| Formula | Symmetry | Theory | Result |
|---|---|---|---|
| KBaTa2O6 | Fm-3m, cubic | r2SCAN | bulk modulus 203 GPa |
| MgTi4N5 | Immm, orthorhombic | isotropic Eliashberg theory in r²SCAN | superconducting temperature by isotropic Eliashberg theory 8.4 K |